DFT results

crystal & symmetry & case & theory & remark & result \\
\hline
MnVAs & P4/nmm, No. 129 & - & DFT (r2SCAN) & - & B$_0$ 113 GPa \\
BaCaSn2O6 & Pmn2_1, no. 31 & (100) facet, terminated by BaCaO2 over O, from the bulk band edges & hybrid DFT (HSE06) & - & surface ionisation energy 5.11 eV \\
C$_{15}$H$_{20}$N$_2$O$_2$ & C2, No. 5 & - & r2SCAN+rVV10 shifted to the HSE06 gap & - & refractive index n (λ → ∞) 1.71; electronic contribution to the dielectric constant 2.91; n(589 nm) 1.74; birefringence in the long-wavelength limit 0.114; Δn at 589 nm 0.137; Abbe number V$_d$ 26 \\
C$_8$H$_8$I$_4$ & P2$_1$/c, No. 14 & +3% strain along [010], no Poisson relaxation & HSE06+D3(BJ) & - & average electron effective mass 1.75 m_e \\
Y5Ni2Sb & I4/mcm & - & DFT (r2SCAN) & - & elastic stiffness constant C$_{11}$ 95.1 GPa; elastic stiffness constant C$_{12}$ 55.0 GPa; elastic stiffness constant C$_{13}$ 56.2 GPa; elastic stiffness constant C$_{33}$ 81.4 GPa; elastic stiffness constant C$_{44}$ 35.6 GPa; elastic stiffness constant C$_{66}$ 24.2 GPa \\
SbSiTe3 & R-3 & hole carriers & HSE06 with spin–orbit coupling & - & S at carrier concentration 1e+18 cm⁻³ and T = 900 K 242 μV/K; S at carrier concentration 1e+19 cm⁻³ and T = 900 K 414 μV/K; S at carrier concentration 1e+20 cm⁻³ and T = 900 K 231 μV/K; S at carrier concentration 1e+21 cm⁻³ and T = 900 K 78 μV/K \\
sinoite (disilicon dinitride oxide) & - & B–N defect pair (B$_{\mathrm{Si}}$–N$_{\mathrm{O}}$) & hybrid DFT (HSE06) & another spin is within 0.1 eV & net spin moment at charge +2 0 μ_B \\
TiTl$_2$I$_5$Br & I4mm, No. 107 & - & r2SCAN+rVV10 & - & average Bader charge of Tl 0.71 e; average Bader charge of Ti 1.77 e; average Bader charge of I -0.52 e; average Bader charge of Br -0.58 e \\
Rb2Cu2ZrTe4 & C222 & - & r2SCAN+rVV10 & - & bulk elastic modulus 28 GPa \\
GaMnTeO$_6$ & C2/c, No. 15 & T = 600 K & r2SCAN+U & - & frequency at 50% cumulative lattice thermal conductivity for 100 nm grains 91 1/cm; frequency at 90% cumulative lattice thermal conductivity for 100 nm grains 279 1/cm \\
Rh$_5$Ag$_2$ & I4/mmm, No. 139 & uniaxially strained by +1% along [001] & DFT (r2SCAN) & - & cell length a 2.712 angstrom; c lattice constant 28.05 angstrom; density 11.75 g cm⁻³; mean nearest-neighbour distance 2.672 angstrom; shortest bond length from Ag to its first coordination sphere 2.712 angstrom; longest Ag–X distance (X = first-shell neighbor) 2.960 angstrom \\
ordered AlAs$_{0.4}$P$_{0.6}$ & R3m, No. 160 & -0.75% (0001) biaxial strain & DFT-PBEsol & - & lowest optical phonon frequency at Γ (imaginary shown as negative) 57.35 1/cm; one-third of the trace of the high-frequency dielectric tensor 8.731; long-wavelength index of refraction (isotropic average) 2.955; birefringence n$_∥$ − n$_⊥$ relative to the optic axis 0.012 \\